Computed values

Calculations on K₃Li₂F₆ in Fmmm, No. 69 with DFT-HSE06 yield a calculated spin-resolved band gap (one channel) of 8.30 eV.
Calculations on Pu₂TeI₂ in R-3m, No. 166 with DFT-HSE06 yield a calculated spin-resolved band gap (one channel) of 3.14 eV.